| Crystal | Space group | Case | Method | Result |
|---|---|---|---|---|
| NpCu4Al8 | I4/mmm | - | r2SCAN | states at Fermi level with spin-orbit coupling 0.23 per eV per atom |
| orthorhombic BaLaCuTe₂Se | Cmcm | n-type conduction | HSE06 + spin-orbit coupling | highest power factor over relaxation time (300 K) 3.1 ×10¹⁰ W/(m K² s); highest power factor over relaxation time (600 K) 8.6 ×10¹⁰ W/(m K² s); highest power factor over relaxation time (900 K) 15 ×10¹⁰ W/(m K² s) |
| hexagonal Cu₂SnSb | P6̄m2 | using the Ni₂SnSb cell parameters | HSE06 | calculated band gap 0.00 eV |
| monoclinic NpS₂Cl₂ | C2/m | - | r²SCAN+rVV10 | hole mass (at 13° from [101]) 4.1 m_e; hole mass (along b) 14 m_e; hole mass (at 13° from [10−1]) 15 m_e |